Simulation summary

At the N12 level, Be1 S3 Se1 Zn3 (space group Cm) shows a unit cell volume (Z = 2) of 296.6 Å³ and a volume per atom of 18.54 Å³.

According to r2SCAN meta-GGA, the lithium thallium zinc fluoride Li3TlZn4F12 (space group Im-3) has a unit cell volume (40 atoms) of 448.0 Å³.

At the HSE06 hybrid DFT level, monoclinic FeNbO4 (space group P2/c) shows a unit cell volume of 129.8 Å³ and a number of atoms in the cell of 12.

At the r2SCAN meta-GGA level, intermetallic NiRuGa2 (space group P4/mmm) shows a unit cell volume of 51.04 Å³ and a number of formula units Z of 1.